Simulation summary

Calculations on trigonal In2Zn2Au4Sc3 in P-3m1 with r²SCAN yield a ratio of absorption cross-section to particle volume for a small sphere suspended in water at wavelengths of 400 to 700 nm of 18 μm²/μm³ and a ratio of absorption cross-section to particle volume for a small sphere suspended in water at wavelengths of 700 to 1350 nm of 4.9 μm²/μm³.
With r²SCAN, we obtain for orthorhombic Au5Pd5Ca2 in Pmmm a ratio of absorption cross-section to particle volume for a small sphere suspended in water at wavelengths of 400 to 700 nm of 19 μm²/μm³ and a ratio of absorption cross-section to particle volume for a small sphere suspended in water at wavelengths of 700 to 1350 nm of 4.6 μm²/μm³.
Calculations on Cu5Al2 in Cccm with r²SCAN yield a ratio of absorption cross-section to particle volume for a small sphere suspended in water at wavelengths of 400 to 700 nm of 26 μm²/μm³ and a ratio of absorption cross-section to particle volume for a small sphere suspended in water at wavelengths of 700 to 1350 nm of 1.9 μm²/μm³.
With r²SCAN, we obtain for SrScZn2Ga2 in P-3m1 a ratio of absorption cross-section to particle volume for a small sphere suspended in water at wavelengths of 400 to 700 nm of 16 μm²/μm³ and a ratio of absorption cross-section to particle volume for a small sphere suspended in water at wavelengths of 700 to 1350 nm of 5.2 μm²/μm³.
With r²SCAN, we obtain for PuNi3-type Ir3Y a ratio of absorption cross-section to particle volume for a small sphere suspended in water at wavelengths of 400 to 700 nm of 11 μm²/μm³ and a ratio of absorption cross-section to particle volume for a small sphere suspended in water at wavelengths of 700 to 1350 nm of 3.1 μm²/μm³.
Calculations on orthorhombic Ir2RuW in Ama2 with r²SCAN yield a ratio of absorption cross-section to particle volume for a small sphere suspended in water at wavelengths of 400 to 700 nm of 5.7 μm²/μm³ and a ratio of absorption cross-section to particle volume for a small sphere suspended in water at wavelengths of 700 to 1350 nm of 2.9 μm²/μm³.
Calculations on orthorhombic AgBa2GeSi2 in Fmmm with r²SCAN yield a ratio of absorption cross-section to particle volume for a small sphere suspended in water at wavelengths of 400 to 700 nm of 12 μm²/μm³ and a ratio of absorption cross-section to particle volume for a small sphere suspended in water at wavelengths of 700 to 1350 nm of 5.2 μm²/μm³.
With r²SCAN, we obtain for tetragonal Zn4Cu4Pt in I4/mmm a ratio of absorption cross-section to particle volume for a small sphere suspended in water at wavelengths of 400 to 700 nm of 24 μm²/μm³ and a ratio of absorption cross-section to particle volume for a small sphere suspended in water at wavelengths of 700 to 1350 nm of 1.7 μm²/μm³.
With r²SCAN, we obtain for Y2Ni4IrGe3 in P-4m2 a ratio of absorption cross-section to particle volume for a small sphere suspended in water at wavelengths of 400 to 700 nm of 20 μm²/μm³ and a ratio of absorption cross-section to particle volume for a small sphere suspended in water at wavelengths of 700 to 1350 nm of 6.0 μm²/μm³.
With r²SCAN, we obtain for tetragonal TcCeAsN in P4/nmm a ratio of absorption cross-section to particle volume for a small sphere suspended in water at wavelengths of 400 to 700 nm of 13 μm²/μm³ and a ratio of absorption cross-section to particle volume for a small sphere suspended in water at wavelengths of 700 to 1350 nm of 5.3 μm²/μm³.
Calculations on Zr2CuAs3 in P-4m2 with r²SCAN yield a ratio of absorption cross-section to particle volume for a small sphere suspended in water at wavelengths of 400 to 700 nm of 14 μm²/μm³ and a ratio of absorption cross-section to particle volume for a small sphere suspended in water at wavelengths of 700 to 1350 nm of 5.4 μm²/μm³.
With r²SCAN, we obtain for tetragonal TaScGe in P4/nmm a ratio of absorption cross-section to particle volume for a small sphere suspended in water at wavelengths of 400 to 700 nm of 13 μm²/μm³ and a ratio of absorption cross-section to particle volume for a small sphere suspended in water at wavelengths of 700 to 1350 nm of 4.9 μm²/μm³.
Calculations on orthorhombic GaPd8Nb2 in Immm with r²SCAN yield a ratio of absorption cross-section to particle volume for a small sphere suspended in water at wavelengths of 400 to 700 nm of 8.7 μm²/μm³ and a ratio of absorption cross-section to particle volume for a small sphere suspended in water at wavelengths of 700 to 1350 nm of 3.1 μm²/μm³.
With r²SCAN, we obtain for tetragonal Zn2Pd9Nb in P4/mmm a ratio of absorption cross-section to particle volume for a small sphere suspended in water at wavelengths of 400 to 700 nm of 12 μm²/μm³ and a ratio of absorption cross-section to particle volume for a small sphere suspended in water at wavelengths of 700 to 1350 nm of 3.6 μm²/μm³.
Calculations on tetragonal Cu2Rh5SiB2 in P4/mbm with r²SCAN yield a ratio of absorption cross-section to particle volume for a small sphere suspended in water at wavelengths of 400 to 700 nm of 16 μm²/μm³ and a ratio of absorption cross-section to particle volume for a small sphere suspended in water at wavelengths of 700 to 1350 nm of 6.6 μm²/μm³.
Calculations on orthorhombic GaNiCa in Pnma with r²SCAN yield a ratio of absorption cross-section to particle volume for a small sphere suspended in water at wavelengths of 400 to 700 nm of 23 μm²/μm³ and a ratio of absorption cross-section to particle volume for a small sphere suspended in water at wavelengths of 700 to 1350 nm of 5.6 μm²/μm³.